monoclinic Ni3Ta / r2SCAN meta-GGA / cell volume (Z = 4): 191.5 Å³
TiCu (P4/mmm) / DFT (PBE) (remark: doubtful: it relaxed to a cell whose proportions differ from the given one's by over 8%) / cell volume: 28.72 Å³ / number of atoms in the cell: 2 / volume per atom: 14.36 Å³
cubic InHgMgY (F-43m, cubic) / DFT (PBEsol) / cell volume: 367.4 Å³ / number of atoms in the cell: 16
Sc4PN3 (Pm-3m) / r2SCAN meta-GGA / cell volume (8 atoms): 106.6 Å³
cubic Au2CaBa (Fm-3m, cubic) / PET-MAD-S 1.6 (machine-learned potential) / cell volume: 449.2 Å³ / number of atoms in the cell: 16
monoclinic tungsten sulfoselenide (C2/m, monoclinic) / r2SCAN+rVV10 / cell volume (Z = 12): 700.9 Å³ / volume per atom: 19.47 Å³
tetragonal AlGdEuO4 (I4mm, tetragonal) / r2SCAN meta-GGA / cell volume: 166.7 Å³ / number of formula units Z: 2 / volume per atom: 11.91 Å³
rhombohedral Ni3CoTaZr (R3m, rhombohedral) / EAM (force field) / cell volume (hexagonal axes): 236.5 Å³ / number of atoms in the cell: 18 / volume per atom: 13.14 Å³
rhombohedral BiSnSbTe4 (R3m, rhombohedral) / rev-vdW-DF2 / cell volume (hexagonal axes): 699.1 Å³ / number of atoms in the cell: 21 / volume per atom: 33.29 Å³
CuRh5Al9 (R3) / DFT (PBEsol) / cell volume (hexagonal axes, Z = 3): 681.5 Å³ / volume per atom: 15.14 Å³
tetragonal MgKAsO4 (I-4, tetragonal) / r2SCAN meta-GGA / cell volume: 246.0 Å³ / number of formula units Z: 2
orthorhombic ZnBa2F6 (Cmce, orthorhombic) / r2SCAN meta-GGA / cell volume: 542.9 Å³ / number of formula units Z: 4 / volume per atom: 15.08 Å³